Simulation summary

Crystal & Symmetry & Method & Electrons' distance to the next band at their edge [eV] & Holes' least distance to the next band, among the states near their edge [eV] & Hole mass in the lightest direction [mₑ] & Hole mass in the heaviest direction [mₑ] & Distance from the holes' edge to the other spin's [eV] & Holes' distance to the next band at their edge [eV] \\
\hline
GeAs2O7 & #5 & r2SCAN+rVV10 & 3.80 & 0.31 & 1.62 & 14.45 & 0.00 & 0.51 \\